FePdPt₂ in #123 by HSE06 (remark: not the ground state) -> unit cell volume 58.30 Å³, number of atoms in the cell 4
WMoSSe3 in Pm by rev-vdW-DF2 -> cell volume 239.0 Å³, number of formula units Z 2, volume per atom 19.91 Å³
PtRuSb₆ in #12 by r2SCAN+rVV10 -> unit cell volume 810.9 Å³, number of formula units Z 4, volume per atom 25.34 Å³
BP in P63mc by r²SCAN -> unit cell volume (20 atoms) 233.4 Å³
Gd7TmV8F48 in Fm-3m by r2SCAN+U -> unit-cell volume (256 atoms) 4562 Å³, volume per atom 17.82 Å³
perovskite NaSbO3 in Pnma by PBE -> unit-cell volume (Z = 4) 236.8 Å³
Ruddlesden-Popper O₄Sr₂Ti by r²SCAN -> unit cell volume 190.7 Å³, number of formula units Z 2
Br₂Cs in #12 by PBE0 -> cell volume V 583.9 Å³, number of atoms in the cell 12
BrCrMgP in #25 by PBEsol -> conventional cell volume 97.45 Å³, number of formula units Z 1, volume per atom 24.36 Å³
BiC₂GaSc₄ in #187 by BEEF-vdW -> unit-cell volume 146.7 Å³, number of atoms in the cell 8, volume per atom 18.34 Å³
CdHg3S2Te2 in R3m by r²SCAN -> cell volume V (hexagonal axes) 732.8 Å³, number of atoms in the cell 24
Pb₂Se₄SnZn in #10 by PBEsol -> unit-cell volume 201.7 Å³, number of formula units Z 1